DFT results

According to HSE06, tetragonal ordered Mg0.5Zn0.5Br2 [I4_1cd] has a calculated E_g of 5.03 eV.
According to r2SCAN, bowieite (Rh2S3) has a bulk/shear modulus ratio of 1.84, a longitudinal speed of sound of 6.60 km s⁻¹, a transverse wave speed c_T of 3.70 km s⁻¹, an average sound velocity of 4.12 km s⁻¹, a θ_Debye of 489 K and a minimum lattice contribution to the thermal conductivity of 1.2 W/(m·K).